| crystal | symmetry | case | method | mean outward shift of the defect site's first shell of neighbours [Å] | largest shift of a host atom [Å] |
|---|---|---|---|---|---|
| InGa$_4$AlSb$_6$ | P2, #3 | neutral In$_{\mathrm{Ga}}$ center (site 2 of 2), 24-atom host supercell | DFT (r2SCAN) | 0.119 | 0.136 |
| Pd$_8$InAl$_2$ | P$\bar{1}$, #2 | neutral V$_{\mathrm{Pd}}$ center (next to 3 Al, 1 In and 9 Pd), 33-atom host supercell | DFT (r2SCAN) | -0.028 | 0.166 |
| Cd$_4$ZnTe$_5$ | I$\bar{4}$m2, #119 | neutral Zn$_{\mathrm{Cd}}$ center (site 1 of 2), 30-atom host supercell | DFT (r2SCAN) | -0.156 | 0.156 |
| YScN$_2$ | R$\bar{3}$m, #166 | neutral V$_{\mathrm{Y}}$ center, 28-atom host supercell | DFT (r2SCAN) | 0.159 | 0.161 |
| Sc$_3$Ge$_4$ | Cmcm, #63 | neutral Ge$_{\mathrm{Sc}}$ center (8-fold site), 42-atom host supercell | DFT (r2SCAN) | 0.021 | 0.406 |
| TiPdNiSn | F$\bar{4}$3m, #216 | neutral Ni$_{\mathrm{Pd}}$ center, 32-atom host supercell | DFT (r2SCAN) | -0.074 | 0.076 |
| In3AlSb4 | P3m1 | neutral Sb vacancy (site 4 of 4), 32-atom cell | DFT (r2SCAN) | -0.195 | 0.366 |
| Sc$_2$CdSnO$_6$ | R3, #146 | neutral V$_{\mathrm{Sc}}$ center (site 1 of 2), 40-atom host supercell | DFT (r2SCAN) | 0.206 | 0.385 |